Simulation summary

Q: What does a learned potential, harmonic, at constant volume, on a structure that the potential relaxed and DFT didn't give for CsBa2Nb4N8 (I4/mmm)?
A: The harmonic heat capacity at 298 K by a learned potential is 296 J/(mol K).

Q: What does PBEsol, harmonic give for PaN (Fm-3m)?
A: The PBEsol first phonon gap edge ratio (upper/lower, 1 if gapless) is 1.94, the zero-point vibrational energy calculated with PBEsol is 50.4 meV per atom, the vibrational entropy at 298 K (PBEsol) is 49.8 J/(mol K) and the vibrational heat capacity at 298 K from PBEsol harmonic phonon calculations is 42.2 J/(mol K).

Task: estimate the PET-OMAD, harmonic (on a structure that the potential relaxed and DFT didn't) result for iridium mercury telluride (Ir₂HgTe) (No. 187) (element: Te).
Answer: ω_upper/ω_lower of the lowest phonon gap (MLIP, 1 if none) 1, vibrational zero-point energy calculated with a machine learning force field 21.9 meV per atom, MLIP vibrational entropy S_vib at 298 K 168.0 J/(mol K), harmonic heat capacity at 298 K by a learned potential 96.8 J/(mol K), Te-projected average phonon frequency ⟨ω⟩ (ML potential) 145 cm^-1 and one-dimensional root-mean-square displacement of tellurium at 298 K (MLIP) 0.077 angstrom

Q: What does PET-OMAD-S (machine-learned potential) give for CsCl-type CsI (Pm-3m)?
A: The directionally averaged linear coefficient of thermal expansion (CTE) at 300 K is 43.52 ppm/K, the overall Grueneisen parameter (T = 300 K) is 1.751, the Cp at 300 K is 53.04 J/(mol K) and the standard entropy at 298.15 K is 123.12 J/(mol K).
As measured, CsI (Pm-3m) has a linear thermal expansion coefficient of 50 10⁻⁶/K (298 to 323 K), a Grüneisen parameter of 2 (CsCl structure, 298 K, thermal expansion data), a heat capacity of 52.2 J/(mol K) and a standard entropy of 123 J/(mol K) (cubic).

Q: What does PBEsol give for zinc-blende BP (at 20 gigapascals)?
A: The directionally averaged linear coefficient of thermal expansion (CTE) at 300 K is 1.537 ppm/K, the overall Grueneisen parameter (T = 300 K) is 0.519, the Cp at 300 K is 26.94 J/(mol K) and the standard entropy at 298.15 K is 18.304 J/(mol K).
Experimentally, BP (cubic, F-43m) at ambient pressure has a standard entropy of 6.4 cal/(mol K) (298 K). Experimentally, BP (zincblende, F-43m) at ambient pressure has a linear thermal expansion coefficient of 3.65 10⁻⁶/K and a heat capacity of 30.25 J/(mol K) (298.15 K).

Q: What does PET-OMAD-S (machine-learned potential) give for Lu2ZrB6 (R-3m)?
A: The directionally averaged linear coefficient of thermal expansion (CTE) at 300 K is 20.62 ppm/K, the overall Grueneisen parameter (T = 300 K) is 3.766, the Cp at 300 K is 169.47 J/(mol K) and the standard entropy at 298.15 K is 153.63 J/(mol K).

Q: What does PET-OMat, quasi-harmonic to first order, at constant pressure (on a structure that the potential relaxed and DFT didn't) give for GdPd6Pt2Bi (Amm2)?
A: The Cp at 300 K (MLIP) is 250 J/(mol K).

Q: What does PBEsol give for SbTe₂Tl (No. 166)?
A: The lowest zone-center optical phonon frequency (negative if imaginary) is 51.71 cm^-1, the directionally averaged linear coefficient of thermal expansion (CTE) at 300 K is 20.01 ppm/K, the overall Grueneisen parameter (T = 300 K) is 1.725, the Cp at 300 K is 101.56 J/(mol K) and the standard entropy at 298.15 K is 210.88 J/(mol K).